BaPt2BiAs (P2_1/m) | DFT-r2SCAN | intensity reflection coefficient at 450 nm: 39 % | intensity reflection coefficient at 550 nm: 41 % | intensity reflection coefficient at 633 nm: 48 % | intensity reflection coefficient at 650 nm: 49 %